Task: estimate the r2SCAN result for orthorhombic MgZr3Pt2AuAl2 (space group Amm2).
Answer: mass density 9.412 g/cm³, mean distance to the closest neighbouring atom 2.707 Å, unit cell dimension a 3.654 Å, lattice parameter b 12.50 Å, lattice constant c 7.255 Å and average distance from the Au site to its 9 nearest neighbors 2.735 Å

Task: estimate the r2SCAN+rVV10 result for tetragonal BaCuAgSb2 (space group I-4m2).
Answer: density of states at the Fermi level with spin-orbit coupling 0.29 per eV per atom